DFT results

glassy AsSbS (atomic ratio As:Sb:S = 29:33:38) | r2SCAN with HSE06's shift (remark: a learned potential made the glass) | n(1550 nm): 3.387
amorphous Ge38Sb8Te54 | r2SCAN with HSE06's shift (remark: a learned potential made the glass) | n(1550 nm): 4.936